Simulation summary

Fe2NiPd (I4/mmm) was studied in DFT (r2SCAN), where its volume equals 12.5 Å³/atom.